Computed values

We ran r²SCAN on double perovskite Ca2InTaO6 (remark: without LO-TO splitting) and found that its highest phonon wavenumber at q = 0 (without LO–TO splitting) is 794 cm^-1.
When TiMgGa in P6_3/mmc, No. 194 is calculated with r2SCAN+D3(BJ)-ATM, the density of electronic states g(E) within roughly 0.4 eV on either side of the Fermi level is 0.574 states/eV per atom.
When Ca2MgFe(CO3)4 in P-1 is calculated with r2SCAN+U, the incompressibility is 100 GPa.
We ran r2SCAN+rVV10 on NiZrSe5 in P21/m and found that its mass density is 5.82 g/cc, its energy above the convex hull of competing phases is 35 meV atom⁻¹, its crystal binding energy relative to isolated atoms is 4.31 eV per atom and its density of states at the Fermi energy is 0.23 per eV per atom.
We ran r2SCAN with HSE06 band edges on La3ZnAlS7 in P6_3, No. 173 and found that its p-type Fermi-level pinning energy relative to the valence band maximum is 0.52 eV and its n-type pinning energy below the conduction band minimum is 0.91 eV.
When the Co(100) [Fm-3m]/ZrO2(001) [P4_2/nmc] interface is calculated with r2SCAN+rVV10 (remark: this method failed a lab check: work of separation), the work of separation is 1.66 J m-2.
When MgNi9Ge2AsO16 in R-3m, No. 166 (double counting: following, bands: r2scan, kelvin: 600, wavelength: 5000) is calculated with r2SCAN+DMFT at 600 K with no U on the anions, paramagnetic, from the conductivity under 0.5 eV, the DMFT plasma frequency from the optical conductivity below 0.5 eV is 1.91 eV.
When CaCoF4 in I4_1/a, No. 88 is calculated with r2SCAN+U and HSE06, the static k value is 16.5.